Calculated properties

According to r2SCAN+rVV10, Cs2AgNbSe4 [No. 70] (evaluated at temperature T = 300 K) has a 50% quantile of the κ$_L$-weighted phonon frequency distribution for a 100 nm grain size of 24 cm^-1 and a 90% quantile of the κ$_L$-weighted phonon frequency distribution for a 100 nm grain size of 89 cm^-1.